Computed values

Tl$_2$Ag$_2$NpS$_4$ (No. 12); DFT-r2SCAN; Ag–S nearest-neighbor distance: 2.50 Å; Np–S nearest-neighbor distance: 2.73 Å; Tl–S nearest-neighbor distance: 3.25 Å
Tl3NpI2Br6 (C2/m); r2SCAN+U; Np–Br nearest-neighbor distance: 2.77 Å; Tl–I nearest-neighbor distance: 3.03 Å; Tl–Br nearest-neighbor distance: 3.25 Å
Sr3Pt2Bi4 (C2/m); r2SCAN+rVV10; Pt–Bi nearest-neighbor distance: 2.76 Å; Sr–Pt nearest-neighbor distance: 3.03 Å; Sr–Bi nearest-neighbor distance: 3.41 Å
CsKHfSe$_3$ (No. 15); r2SCAN+rVV10; Hf–Se nearest-neighbor distance: 2.48 Å; K–Se nearest-neighbor distance: 3.12 Å; Cs–Se nearest-neighbor distance: 3.64 Å
PmRhTeO$_6$ (No. 163); DFT-r2SCAN; Te–O nearest-neighbor distance: 1.94 Å; Rh–O nearest-neighbor distance: 2.04 Å; Pm–O nearest-neighbor distance: 2.37 Å
SrMg$_9$Ir$_2$ (No. 141); DFT-r2SCAN; Mg–Ir nearest-neighbor distance: 2.76 Å; shortest Mg–Mg distance: 2.86 Å; Sr–Mg nearest-neighbor distance: 3.68 Å
Bi4Au3O12 (Im-3); DFT-r2SCAN; Au–O nearest-neighbor distance: 2.00 Å; Bi–O nearest-neighbor distance: 2.27 Å
C$_{17}$H$_{12}$F$_{12}$N$_{12}$ (No. 82); r2SCAN+rVV10; C–H nearest-neighbor distance: 1.07 Å; shortest N–N distance: 1.30 Å; C–N nearest-neighbor distance: 1.34 Å; C–F nearest-neighbor distance: 1.35 Å; shortest C–C distance: 1.37 Å